formula; space group; theory; result
FeTe6O13; P-1; r²SCAN+U; "electron mass (at 11° from [01−1]) 3.9 m_e; electron mass (at 19° from [1−10]) 3.9 m_e; electron mass (at 2° from [111]) 6.2 m_e"
Mg3Sn2O7; Cmc21; DFT-r2SCAN; "electron mass (along a) 0.33 m_e; electron mass (along b) 0.33 m_e; electron mass (along c) 0.35 m_e"
orthorhombic TiNaCsO3; Cmcm; DFT-r2SCAN; "electron mass (along c) 1.2 m_e; electron mass (along a) 2.4 m_e; electron mass (along b) 6.1 m_e"
orthorhombic NpCuLiS3; Cmcm; DFT-r2SCAN; "electron mass (along a) 3.1 m_e; electron mass (along b) 13 m_e"
monoclinic HgPb2O2Br2; C2/m; r²SCAN+rVV10; "electron mass (along b) 0.45 m_e; electron mass (at 13° from the normal to the bc plane) 0.47 m_e; electron mass (at 13° from c) 0.78 m_e"
tetragonal ZnAgTl2F6; I4/mmm; DFT-r2SCAN; electron mass (in the ab plane) 1.6 m_e
Mg2NbN3; Cmc21; DFT-r2SCAN; "electron mass (along c) 0.44 m_e; electron mass (along b) 2.6 m_e; electron mass (along a) 2.6 m_e"
monoclinic C8H9NO2; P2_1/c; r²SCAN+rVV10; "electron mass (along b) 5.4 m_e; electron mass (along a) 6.9 m_e"
tetragonal Ti2Tb2O5S2; I4/mmm; DFT-r2SCAN; electron mass (in the ab plane) 0.61 m_e
triclinic CuKI2Br6; P-1; r²SCAN+rVV10; "electron mass (at 2° from [11−1]) 0.69 m_e; electron mass (at 20° from [1−10]) 1.4 m_e; electron mass (at 27° from the normal to the bc plane) 25 m_e"
orthorhombic Ag3PS4 (silver thiophosphate); Pmn2_1; DFT-r2SCAN; "electron mass (along a) 0.23 m_e; electron mass (along b) 0.25 m_e; electron mass (along c) 0.30 m_e"
orthorhombic ZrCa2Se4; Pbam; r²SCAN+rVV10; "electron mass (along c) 0.28 m_e; electron mass (along a) 1.4 m_e; electron mass (along b) 9.6 m_e"
Cs2LiAu3F12; R-3; DFT-r2SCAN; "electron mass (in the ab plane) 28 m_e; electron mass (along c) 7.6 m_e"
betaI-lithium cobalt silicate; -; r²SCAN+U; "electron mass (along b) 28 m_e; electron mass (along a) 46 m_e"
monoclinic Mn2F7; C2/c; r²SCAN+U+rVV10; electron mass (at 22° from [101]) 0.31 m_e
monoclinic Sc2DyK3Te6; C2/m; r²SCAN+rVV10; "electron mass (along b) 0.53 m_e; electron mass (at 2° from a) 0.54 m_e; electron mass (at 2° from the normal to the ab plane) 1.1 m_e"